Computed values

[DFT-HSE06] (Y0.25Dy0.75)2O3 (space group Ia-3, #206), statistically disordered mixed crystal (remark: 4f levels left out): computed smallest direct band-gap energy Eg,dir = 5.59 eV, computed band gap bowing parameter = 0.01 eV
[r2SCAN shifted to the HSE06 gap] KNa(BH4)2 (space group R-3m): ordinary refractive index at 589 nm = 1.57, c-axis refractive index at 589 nm = 1.56
[AM05] CoPtPdSi3 (space group P4mm, #99), at p = 20 GPa: electronic density of states near the Fermi level (within about 0.2 eV) = 0.455 states/eV per atom
[DFT-r2SCAN] TiSn(PO4)2 (space group P2_1/m, #11): shear modulus μ = 25.8 GPa, Young's modulus = 66.5 GPa, Poisson's ratio σ = 0.29, crystal density = 3.67 g/cc, bulk modulus B = 43.0 GPa, universal anisotropy factor AU = 3.2
[r2SCAN+rVV10] C18H16FeNO3Re (space group P-1, #2): mean Bader charge on nitrogen atoms = -1.35 e, mean Bader charge on rhenium atoms = 2.72 e, mean Bader charge on iron atoms = 0.83 e, mean Bader charge on oxygen atoms = -0.87 e
[r2SCAN with HSE06 band edges] AgCd2AlS4 (space group I-42m, #121), missing silver atom (v_Ag), in the growth limit that most favours this defect (remark: further charges may be stable): defect formation energy at the valence band maximum (q = +1) = 1.34 eV, defect formation energy at the valence band maximum (q = 0) = 1.42 eV, defect formation energy at the valence band maximum (q = -1) = 1.65 eV
[r2SCAN+rVV10] MgInGaTe4 (space group I-4, #82), absolute temperature 600 K: wavenumber below which modes carry 50% of the heat in a polycrystal with 100 nm grains = 33 1/cm, wavenumber below which modes carry 90% of the heat in a polycrystal with 100 nm grains = 66 1/cm
[r2SCAN+U+rVV10] CoMn3O8 (space group R-3m): energy above hull (E_hull) = 110 meV atom⁻¹, crystal density = 4.71 g/cc